DFT results

At the r2SCAN+rVV10 level, CaAlC (calcium aluminum carbide) (R3̄m, #166) shows a number of electrons outside the atoms per formula unit of 0.44.

At the r2SCAN with HSE06 band edges level, interstitial Rh in RhF3 (R-3c) shows an E(+2/+1) - E_VBM of 1.09 eV, an E_CBM - E(+2/+1) of 2.06 eV, an E(+1/0) - E_VBM of 1.76 eV and an E_CBM - E(+1/0) of 1.39 eV.

According to PBEsol+DMFT, Cu2MnSiSe4 (I-42m) has a largest long-lived d-shell local moment in the paramagnetic state of 4.806 μB and a largest instantaneous d-shell magnetic moment of 4.827 μB.

At the r²SCAN level, Sr2CuAl7 (P-4m2) shows a G of 35.5 GPa, an elastic modulus (E) of 89.3 GPa, a Poisson coefficient of 0.26, a D_calc of 3.33 g/cc, a bulk modulus under hydrostatic loading of 61.1 GPa and a universal anisotropic index of 0.02.

According to PBEsol+D3(BJ), silicon disulfide (P2₁/c, #14) has a harmonic mean of the directional hole effective masses of 1.444 m₀.

At the r²SCAN level, intermetallic Ca₇Ni₄Sn₁₃(131) surface (P4/m, #83) (terminated by Ni over Ni and Sn) shows an E_surf of 0.71 J m-2.

According to r2SCAN+rVV10 with HSE06 band edges, an oxygen atom occupying an antimony lattice site (O_Sb) in Cd₂Sn₂SbP₃ (C2, #5) (at the chemical potential limit most favorable to the defect) has a formation energy with the Fermi level at midgap of 1.84 eV.

At the r2SCAN+rVV10 level, a rhombohedral Sr₂NI(0001)/orthorhombic Ba₃P₄(010) junction shows a work of separation of 0.28 J m-2, a d_min (film–substrate) of 3.32 angstrom and an interface dipole barrier of 0.70 eV.